DFT results

| Formula | Symmetry | Functional | E(VB) − E(VB−1) [eV] |
|---|---|---|---|
| triclinic C₁₆H₃₀Al₂N₂O₂ | No. 2 | r²SCAN+rVV10 | 0.16 |
| KBiGeTe3 | P3m1 | r²SCAN+rVV10 | 0.23 |
| ScInSeS | R3m | r²SCAN | 0.92 |
| C8H7N3O | P21/c | r²SCAN+rVV10 | 0.00 |
| trigonal Ca2 Mg1 O3 | No. 164 | r²SCAN | 0.04 |
| monoclinic Ac1 Cl1 O4 Se1 | No. 12 | r²SCAN | 0.22 |
| triclinic C₁₈H₂₀Li₂O₁₂ | No. 2 | r²SCAN+rVV10 | 0.93 |
| Mg4CdSe5 | P3m1 | r²SCAN+rVV10 | 0.00 |
| monoclinic C₂₇H₁₈Br₂ | No. 5 | r²SCAN+rVV10 | 0.01 |
| tetragonal K2 Li1 S4 Sb1 | No. 121 | r²SCAN+rVV10 | 0.00 |
| triclinic C₁₂H₉Br₃N₂Zn | No. 2 | r²SCAN+rVV10 | 0.14 |
| triclinic C₁₂H₁₆FNO₄ | No. 2 | r²SCAN+rVV10 | 0.02 |
| anti-Ruddlesden-Popper Ca₄P₂O | - | r²SCAN | 0.00 |
| K3BeZr6Cl15 | C2/c | r²SCAN+rVV10 | 0.06 |
| monoclinic C₁₆H₁₇NSi | No. 11 | r²SCAN+rVV10 | 0.02 |
| tetragonal As5 Ca8 I1 | No. 82 | r²SCAN+rVV10 | 0.00 |